DFT results

PET-OMat-S (machine-learned potential) run on Ag₂CuAl (No. 8) finished: unit-cell volume = 124.2 Å³, number of formula units Z = 2
PET-OMAD-S (machine-learned potential) run on CuAu-ordered In₀.₅Ga₀.₅Sb finished: cell volume = 126.0 Å³, number of atoms in the cell = 4
DFT-PBEsol run on CaCo₂Si₄O₁₂ (No. 5) finished: unit cell volume (Z = 2) = 424.7 Å³
DFT-r2SCAN run on CrFe₂As₆ (No. 10) finished: cell volume V (Z = 2) = 288.5 Å³, volume per atom = 16.03 Å³
rev-vdW-DF2 run on Li₂MgIn (No. 225) finished: conventional cell volume (16 atoms) = 298.8 Å³
HSE12 run on SnGe₅Pb₂ (No. 160) finished: conventional cell volume (hexagonal axes) = 700.4 Å³, number of formula units Z = 3
DFT-r2SCAN run on Sc2Mg2CuAgAu2 (P-4m2) finished: volume of the conventional unit cell = 143.0 Å³, number of formula units Z = 1, volume per atom = 17.87 Å³
DFT (LDA) run on Li₂CdSiO₄ (No. 31) finished: cell volume V = 168.7 Å³, number of formula units Z = 2